First-principles data

Compound & Space group & System & Functional & Result \\
\hline
Rb$_{2}$NaInI$_{4}$ & P2/m, monoclinic & - & PBEsol & lowest optical phonon at the zone centre (negative if imaginary) 22.80 cm⁻¹; mean electronic relative permittivity 3.770; long-wavelength refractive index (mean over directions) 1.942 \\
rhombohedral perovskite LaCuO$_{3}$ & - & -1.5% biaxial strain in the (10-10) plane & PET-OMAD-S (machine-learned potential) & lowest optical phonon at the zone centre (negative if imaginary) 90.00 cm⁻¹ \\